Crystal & Symmetry & System & Method & Remark & Result & expt. \\
\hline
Nb2Pt & I4/mcm & under 3 GPa & DFT-r2SCAN & without LO-TO splitting & top zone-centre optical mode 271 cm⁻¹ & - \\
CoNi2Cu5 & C2/m & - & MGGAC & - & density of states within about 0.2 eV of the Fermi energy 0.584 states/eV per atom; spin polarization near E_F -43.06 %; maximum local spin moment 1.931 μ_B & - \\
MgInAlSe4 & I-4 & - & r2SCAN+rVV10 & - & average electron effective mass 0.25 m_e & - \\
K5La4Si4O16F & I-4 & - & DFT-r2SCAN & - & F_vib(50 K) 67 meV per atom; F_vib(100 K) 65 meV per atom; F_vib(200 K) 54 meV per atom; F_vib(298 K) 36 meV per atom; F_vib(600 K) -58 meV per atom; F_vib(1000 K) -236 meV per atom & - \\
AuInTe2 & P3m1 & - & DFT-HSE06 & - & calculated band gap in the presence of spin-orbit coupling 0.00 eV & - \\
C12H8N4S & C2/c & - & r2SCAN+rVV10 & - & nearest-neighbour bond length d(C–H) 1.08 Å; nearest-neighbour bond length d(C–N) 1.31 Å; nearest-neighbour C–C distance 1.38 Å; nearest-neighbour bond length d(C–S) 1.73 Å & - \\
Rb2TcBr6 & Fm-3m & - & r2SCAN+rVV10 & - & molecular-field ordering temperature 25 K; θ_CW -74 K; magnon bandwidth W 8.5 meV; spin-wave velocity along the fastest direction 6.7 km s⁻¹ & - \\
Ag10Si3S11 & P-1 & - & DFT-HSE06 & - & calculated direct gap E_g^dir 2.38 eV; calculated band gap in the presence of spin-orbit coupling 2.06 eV; density 4.96 g cm⁻³; E_compound − E_competing phases -2 meV per atom & Ag10Si3S11 (triclinic): density 5.158 g/cm³ (calculated from X-ray cell) \\
InSnTe & R-3m & - & r2SCAN+rVV10 & - & net magnetic moment μ 0.0 μB per atom & - \\
V6Mo13N20 & P-3 & - & DFT-r2SCAN & - & modulus of rigidity 249.5 GPa; elastic modulus 605 GPa & - \\
Ba5Sb3H & I4/mcm & - & DFT-r2SCAN & - & density 5.03 g cm⁻³; E_compound − E_competing phases 9 meV per atom; cohesive energy (E_coh) 3.45 eV atom⁻¹ & - \\
GeAsTe & Pnna & - & DFT-r2SCAN & - & modulus of rigidity 9 GPa; elastic modulus 22 GPa & - \\